RbBS3 [#14], nitrogen-on-sulfur substitution (NS), at (0.06, 0.7, 0.87) on a 4e lattice site
functional: r2SCAN with HSE06 band edges
number of unpaired electrons in the +1 charge state: 0.00
number of unpaired electrons in the 0 charge state: 1
number of unpaired electrons in the -1 charge state: 0.00

orthorhombic-I HfO2 [Pbca], Hf vacancy
functional: r2SCAN with HSE06 band edges
number of unpaired electrons in the +3 charge state: 1
number of unpaired electrons in the +1 charge state: 1
number of unpaired electrons in the 0 charge state: 0.00
number of unpaired electrons in the -1 charge state: 1
number of unpaired electrons in the -2 charge state: 0.00
number of unpaired electrons in the -3 charge state: 1

PtBaCl6 [#15], iron-on-platinum substitution (FePt)
functional: r2SCAN+rVV10 with HSE06 band edges
number of unpaired electrons in the +1 charge state: 3
number of unpaired electrons in the -1 charge state: 5

AlGa7P8 [#216], oxygen-on-phosphorus substitution (OP), at (0.38, 0.38, 0.38) on a 16e lattice site
functional: r2SCAN with HSE06 band edges
number of unpaired electrons in the +1 charge state: 0.00
number of unpaired electrons in the 0 charge state: 1
number of unpaired electrons in the -1 charge state: 0.00